Simulation summary

crystal	space group	case	method	remark	calculated band gap [eV]	measured
monoclinic Mo7CS16	Cm, #8	-	HSE	-	0.60	-
triclinic CsAuI6	P-1, #2	-	HSE	-	1.36	-
triclinic Fe5Sb(PO4)6	P1, #1	-	HSE	-	2.33	-
monoclinic HfPtSe2Te2	Pm, #6	-	HSE06+D3(BJ)	-	0.00	-
triclinic AgTaSb2S6	P-1, #2	-	r2SCAN+rVV10	-	1.03	-
hexagonal CeHCl2	P6_3/mmc, #194	-	HSE	-	4.27	-
trigonal Ga2SbAs	P3m1, #156	(4,4) superlattice	HSE	-	0.00	GaAs0.5Sb0.5 (alloy, F-43m): band gap = 0.81 eV
tetragonal VCrPt6	P4/mmm, #123	+1.5% equibiaxial strain in (001), other strain components zero	PBEsol+DMFT	-	0.00	-
tetragonal Ca3Fe2O6	I4/mmm, #139	-	HSE	-	3.44	-
rhombohedral Li6Sr2PbO6	R-3, #148	-	GGA-PBEsol	-	3.23	-
C3H8N2O	P21/c	-	HSE	-	6.49	-
orthorhombic Ti2CN	Pmma, #51	-	HSEsol	-	0.00	-
ι-Ce7O12	-	-	r2SCAN+U	-	0.00	-
LiNbCoGa	F-43m	-	HSE	-	1.34	-
tetragonal RbHf2N3	I4/mmm, #139	-	r²SCAN	-	1.74	-
monoclinic Li47TcO23N	Pm, #6	-	PBE0	-	3.45	-
trigonal MgZn2SeTe2	P3m1, #156	-	DFT-LDA	-	0.50	-
NiCuZnAl	F-43m	-	HSE	-	0.00	-
monoclinic PbGa2PaBr8	P2/m, #10	-	HSE	-	2.92	-
La2Rh3ZnSb4	P-4m2	-	r²SCAN	-	0.00	-
orthorhombic Li2GeSe3	Cmc2_1, #36	-	r2SCAN+rVV10	-	1.98	-
monoclinic AgAm2Cl8	C2/m, #12	-	HSE	-	0.96	-
monoclinic HgSc2Se2Te2	C2, #5	-	N12	-	1.00	-
orthorhombic Li9BiSb2	Immm, #71	-0.75% biaxial strain parallel to (001)	DD-r2SCANH	doubtful: the step to a band edge, which was taken from another method's bands, may not hold here	1.45	-
triclinic C16H16N2O5S	P-1, #2	-	r2SCAN+rVV10	-	2.73	-
Sc3Co8Sn	P3m1	-	r²SCAN	-	0.00	-
triclinic C14H12BrN5O2	P-1, #2	-	HSE	-	2.99	-
GaBiO4	Cmmm	on the lattice of InBiO4	DFT-LDA	-	0.00	-
monoclinic Sr6Pb12(OH)4S15Br2	Cm, #8	-	HSE	-	1.47	-
triclinic C20H17N3O3	P1, #1	-	HSE	-	4.16	-
AgCuHgSiSe4	I-4	-	HSE	-	0.85	-
C15 TaV2	Fd-3m	-1.6% biaxial strain in the (111) plane	r²SCAN	-	0.00	unstrained TaV2 (C-15, Fd-3m): band gap = 0 eV (a metal, no gap)